the (021) Ba3MnSb2O9 surface [C2/c] (BaO-terminated, with a half layer of Mn and Ba2O6 beneath) was studied in r2SCAN+U, where its on-site magnetic moment μ of the outermost Mn atoms equals 3.80 Bohr magnetons.
Pm-3m HfRu(100) on Ibam Ti6Ge5(110) was studied in r2SCAN+rVV10, where its work of separation per unit area equals 4.23 J/m2, its minimum atom–atom distance between film and substrate equals 2.34 angstrom and its work function of the film minus that of the substrate equals -0.799 eV.
Within DFT (LDA), SrMg2CuGa [I4mm] is found to have a calculated bandgap of 0.00 eV.
Sr2MnSn2O8 [C2/m] was studied in r2SCAN+U shifted to the HSE06 gap, where its static refractive index n(0) equals 1.94, its optical dielectric constant equals 3.78, its real refractive index (589 nm) equals 1.99, its zero-frequency electronic birefringence Δn(0) equals 0.085, its Δn at 589 nm equals 0.103 and its constringence equals 25.